Ti3TaSi8 (Cm) | r2SCAN | unit cell volume: 343.3 Å³ | number of formula units Z: 2
BaSrRu2O6 (P63/mmc) | r2SCAN | unit cell volume (20 atoms): 261.8 Å³ | volume per atom: 13.09 Å³
Li2CuBN2 (P42/mnm) | r2SCAN+rVV10 | volume of the unit cell (12 atoms): 115.0 Å³
ScPb2NbO6 (Amm2) | PET-OMAD-S (machine-learned potential) | conventional cell volume: 274.1 Å³ | number of atoms in the cell: 20